{"compound": "MgCuP", "space_group": "Pnma, orthorhombic", "system": "phosphorus-site silicon", "method": "r2SCAN with HSE06 band edges", "E(0/-) - E_VBM [eV]": 0.01, "E_CBM - E(0/-) [eV]": 0.48}
{"compound": "Hf3GeO8", "space_group": "P2/m, monoclinic", "system": "neutral hydrogen at an interstitial site, 24-atom cell, from the pure elements", "method": "DFT (PBEsol)", "defect formation energy [eV]": 1.04}
{"compound": "TaV2W2", "space_group": "R-3m, rhombohedral", "method": "DFT (r2SCAN)", "tantalum 5d density of states at the Fermi energy per eV per tantalum atom": 0.60, "vanadium 3d density of states at the Fermi energy per eV per vanadium atom": 1.40, "tungsten 5d density of states at the Fermi energy per eV per tungsten atom": 0.54}
{"compound": "BaSr2Fe2O6", "space_group": "I4/mmm", "method": "r2SCAN+U", "Vzz(Ba) [×10²¹ V/m²]": -22.8, "EFG asymmetry parameter η at the Ba site": 0.00, "modulus of the barium nuclear quadrupole coupling e²Qq/h [MHz]": 130, "highest ν_NQR(Ba) [MHz]": 65.0, "Vzz(Sr) [×10²¹ V/m²]": -6.14, "EFG asymmetry parameter η at the Sr site": 0.00}
{"compound": "Al24.8Y12.4La2.8O60 glass", "method": "r2SCAN+rVV10", "remark": "a learned potential made the glass", "density ρ [g cm⁻³]": 4.13}
{"compound": "B1 yttrium antimonide", "method": "hybrid DFT (HSE06)", "orientation-averaged shear modulus G [GPa]": 40.2, "aggregate Young's modulus [GPa]": 99.7, "Poisson coefficient ν in the isotropic approximation": 0.240, "C11 [GPa]": 154, "C12 [GPa]": 19.1, "C13 [GPa]": 19.1}
{"compound": "LT-TiPtGe", "method": "evGW@r2SCAN", "calculated Eg (direct) [eV]": 2.365}
{"compound": "TaCoSi", "space_group": "F-43m, cubic", "method": "DFT (PBEsol)", "lowest q = 0 optical phonon frequency ν_opt (minus sign if imaginary) [cm-1]": 270.3}